First-principles data

r2SCAN+rVV10 predicts that NiAuSn6 intermetallic (R-3) has a unit-cell volume (hexagonal axes) of 566.1 Å³ and a number of atoms in the cell of 24.
PET-OMat-S (machine-learned potential) gives the strontium indium phosphide SrInP (P4/nmm) a unit cell volume (Z = 2) of 177.6 Å³.
rev-vdW-DF2 predicts that the tungsten selenide WSe3 (P6/mmm) has a volume of the unit cell of 391.5 Å³ and a number of atoms in the cell of 12.
DFT (PBEsol) predicts that the zirconium nickel germanide ZrNiGe (Pnma) has a unit cell volume (12 atoms) of 182.9 Å³.
r2SCAN+U gives the bismuth cobalt manganese oxide Bi2CoMnO6 (P21/c) a volume of the unit cell of 236.6 Å³ and a number of atoms in the cell of 20.
hybrid DFT (HSE06) predicts that the yttrium iron nickel telluride Y10FeNiTe8 (P4/m) has a volume of the unit cell (20 atoms) of 564.4 Å³.
revPBE+D3(BJ) gives In2NAs (P-4m2) a unit cell volume of 85.83 Å³ and a number of atoms in the cell of 4.
hybrid DFT (HSE06) gives BaAgSbSe3 (P21/m) a volume of the unit cell (Z = 2) of 341.1 Å³.
MACE-MPA-0 (machine-learned potential) gives Zr2Ga (I4/mcm) a unit cell volume of 244.0 Å³ and a number of atoms in the cell of 12.
r2SCAN+rVV10 gives Sr(H2S)(SH)2 (Pmc21) a cell volume V of 270.9 Å³ and a number of formula units Z of 2.
r2SCAN+U+rVV10 predicts that CrSi4O11 (P1) has a unit cell volume (Z = 2) of 461.1 Å³.
PET-OMat-S (machine-learned potential) gives Sc3Ru2Zn4 intermetallic (C2/m) a volume of the conventional unit cell (18 atoms) of 309.2 Å³ and a volume per atom of 17.18 Å³.
PET-OMAD-S (machine-learned potential) predicts that SrZnIn intermetallic (C2/m) has a volume of the unit cell of 307.1 Å³, a number of formula units Z of 4 and a volume per atom of 25.59 Å³.
DFT (r2SCAN) predicts that the aluminum zinc tin nitride Al2ZnSnN4 (Pm) has a unit-cell volume (8 atoms) of 95.41 Å³.
DFT (r2SCAN) gives monoclinic NiP2 a conventional cell volume (12 atoms) of 176.9 Å³.
hybrid DFT (HSE06) gives MgNb2C (R-3m) a volume of the conventional unit cell (hexagonal axes, Z = 3) of 189.8 Å³.
DFT (r2SCAN) gives V8GeSi9As6 (P4mm) a volume of the conventional unit cell (24 atoms) of 339.6 Å³.
GFN1-xTB (tight binding) predicts that the platinum bismuth antimonide Pt16BiSb (C2/m) has a unit cell volume (36 atoms) of 611.7 Å³.
DFT (PBE) gives the cadmium beryllium sulfide CdBe4S5 (I-4) a conventional cell volume (Z = 2) of 326.4 Å³.
MACE-MPA-0 (machine-learned potential) gives GaB4As5 (Cm) a volume of the conventional unit cell (Z = 2) of 306.9 Å³.
HSE12s gives TaNbV2C3 (R3m) a conventional cell volume (hexagonal axes) of 226.9 Å³, a number of atoms in the cell of 21 and a volume per atom of 10.80 Å³.
rSCAN predicts that Ba2AsBr (R-3m) has a volume of the unit cell (hexagonal axes, 12 atoms) of 466.5 Å³.
vdW-DF-cx predicts that In4AlAsSb4 (R3m) has a cell volume (hexagonal axes) of 991.4 Å³, a number of formula units Z of 3 and a volume per atom of 33.05 Å³.
PET-OMAD-S (machine-learned potential) gives Ta6BSi2 (P-62m) a volume of the unit cell of 136.2 Å³ and a number of atoms in the cell of 9.